AcON (#12) by r2SCAN meta-GGA → calculated bandgap 0.97 eV
MgGaRhO4 (#91) by r2SCAN meta-GGA → conduction-band effective mass parallel to the ab plane 0.61 m_0, electron effective mass along c 6.0 m_0